Calculated properties

[r2SCAN+rVV10] Cs3RbNa2Bi2 (P3m1): cell volume V = 364.5 Å³, number of atoms in the cell = 8
[vdW-DF-cx] RbScGeBr6 (P312): unit cell volume = 315.5 Å³, number of atoms in the cell = 9, volume per atom = 35.05 Å³
[r²SCAN] RbBa2TaO5 (Immm): conventional cell volume (18 atoms) = 320.2 Å³
[r2SCAN+rVV10] Ce3GeTe2 (C2/m): volume of the unit cell (Z = 4) = 762.5 Å³, volume per atom = 31.77 Å³
[r²SCAN] Cs3Ag2Cl2F5 (I4/mmm): cell volume = 535.0 Å³, number of atoms in the cell = 24
[r2SCAN+rVV10] NiSnCl6 (P-31c): unit-cell volume (16 atoms) = 380.0 Å³
[SevenNet-l3i5 (machine-learned potential)] FeIr2 (P-3m1): cell volume V (3 atoms) = 39.25 Å³, volume per atom = 13.08 Å³
[r²SCAN] LuMgAg (P-62m): unit cell volume (9 atoms) = 200.3 Å³, volume per atom = 22.26 Å³
[GGA-PBEsol] rock-salt CrN (Fm-3m) (remark: not the ground state): cell volume V (Z = 4) = 66.25 Å³
[r2SCAN+rVV10] rhombohedral Bi2Te3 (R-3m): unit cell volume (hexagonal axes) = 525.9 Å³, number of formula units Z = 3
[PET-MAD-S 1.6+D3(BJ) (machine-learned potential)] ZrSi2N4 (P21/m): unit-cell volume = 172.9 Å³, number of formula units Z = 2
[r²SCAN] Mg2Zn4S5Te (Cm): volume of the unit cell (24 atoms) = 527.5 Å³
[GGA-PBE] Nb2CP (P63/mmc): cell volume V (Z = 2) = 109.4 Å³, volume per atom = 13.68 Å³
[GGA-PBEsol] Cd4SSe2Te (P4mm): volume of the conventional unit cell (8 atoms) = 185.1 Å³, volume per atom = 23.14 Å³
[GGA-PBE] Mg2SF2 (P-3m1): volume of the unit cell (Z = 1) = 67.60 Å³
[r²SCAN] Ru2IrSi3 (P4/mmm): volume of the unit cell (Z = 1) = 76.05 Å³